Computed values

At the r²SCAN+rVV10 level, barium silver phosphide (Ba$_{2}$AgP) (R-3m) shows a conventional cell volume (hexagonal axes, Z = 3) of 452.6 Å³ and a volume per atom of 37.72 Å³.
At the revTPSS level, rhodium boride (Rh$_{7}$B$_{3}$) (P6$_{3}$mc) shows a volume of the unit cell of 228.0 Å³, a number of atoms in the cell of 20 and a volume per atom of 11.40 Å³.
At the r2SCAN level, NaLi2AlH6 (R3) shows a unit cell volume (hexagonal axes, Z = 6) of 548.4 Å³ and a volume per atom of 9.140 Å³.
According to PBEsol, CaGe$_{4}$O$_{9}$ (C2) has a cell volume V of 338.8 Å³ and a number of atoms in the cell of 28.
According to r2SCAN, Sr$_{2}$AuO$_{2}$I (R-3m) has a unit cell volume (hexagonal axes) of 449.5 Å³ and a number of atoms in the cell of 18.
At the r2SCAN level, Cs$_{2}$Sb$_{2}$STe$_{2}$Se (P1) shows a unit cell volume of 347.5 Å³ and a number of atoms in the cell of 8.
According to r²SCAN+D3(BJ)-ATM, MgAg$_{2}$GeS$_{4}$ (I-4) has a volume of the conventional unit cell (16 atoms) of 353.2 Å³.
At the PET-MAD-S 1.6 (machine-learned potential) level, SrLiBi (P-6m2) shows a unit cell volume (Z = 1) of 90.88 Å³.
At the r2SCAN level, VCrRu (P4/nmm) shows a cell volume (6 atoms) of 79.08 Å³.
According to MACE-MPA-0 (machine-learned potential), tantalum cobalt germanide (TaCoGe) (P4/nmm) has a unit cell volume of 86.43 Å³ and a number of atoms in the cell of 6.
At the r²SCAN+SOC level, beta-ThSi$_{2}$ shows a volume of the conventional unit cell (3 atoms) of 61.07 Å³.
According to HSE06+D3, kesterite Ag2ZnGeS4 (I-4) has a unit cell volume of 333.3 Å³ and a number of formula units Z of 2.
According to PBEsol, V8Ga4B3C (R3m) has a unit-cell volume (hexagonal axes, 48 atoms) of 580.5 Å³ and a volume per atom of 12.09 Å³.
According to GFN1-xTB (tight binding), yttrium indium gallium nitride (YIn$_{2}$Ga$_{9}$N$_{12}$) (P1) has a conventional cell volume (Z = 1) of 321.3 Å³ and a volume per atom of 13.39 Å³.
At the r²SCAN+U+rVV10 level, lithium aluminum titanium oxide (LiAlTiO$_{4}$) (P4$_{3}$22) shows a unit cell volume (28 atoms) of 271.6 Å³ and a volume per atom of 9.700 Å³.
According to r2SCAN, BiSc2AlO6 (R3) has a conventional cell volume (hexagonal axes, 30 atoms) of 359.1 Å³.
At the PET-OMAD-S (machine-learned potential) level, the Mo-Ir-Pt compound MoIrPt (I4mm) shows a unit-cell volume (Z = 2) of 88.09 Å³.
At the PBE level, lithium tantalum oxide (LiTaO$_{3}$) (P4/mbm) shows a cell volume V of 116.4 Å³ and a number of atoms in the cell of 10.
According to PBEsol, Bi2Ti4O11 (C2/m) has a unit cell volume of 410.9 Å³, a number of formula units Z of 2 and a volume per atom of 12.09 Å³.
According to r²SCAN+rVV10, CsScTeSe (R3m) has a unit cell volume (hexagonal axes) of 383.0 Å³, a number of atoms in the cell of 12 and a volume per atom of 31.92 Å³.
According to HISS, K$_{2}$NaLi$_{3}$Ni$_{2}$O$_{4}$ (C222) has a cell volume of 328.7 Å³, a number of formula units Z of 2 and a volume per atom of 13.70 Å³.
According to LDA, CSi$_{7}$ (Pmm2) has a cell volume (8 atoms) of 134.4 Å³ and a volume per atom of 16.81 Å³.
According to r2SCAN, Sm2TmSi2 (P4/mbm) has a cell volume of 243.9 Å³ and a number of formula units Z of 2.
At the MEAM (force field) level, the Ag-Cu compound AgCu (R-3m) shows a unit cell volume (hexagonal axes) of 88.24 Å³, a number of formula units Z of 3 and a volume per atom of 14.71 Å³.